Computed values

Crystal & Space group & Method & Remark & Energy relative to the composition-weighted average of CsKAgSb and CsKAuSb in their P21/m forms [meV atom⁻¹] \\
\hline
Cs$_2$K$_2$AgAuSb$_2$ & P-1, No. 2 & r²SCAN+D3(BJ)-ATM & doubtful: it includes the strain energy of another functional's geometry & -0.479 \\